* lanthanum platinum aluminum silicide (La2Pt6AlSi) (space group Pmmn): r2SCAN meta-GGA real part of the dielectric function at 633 nm -1.6, imaginary permittivity ε″ at 633 nm 19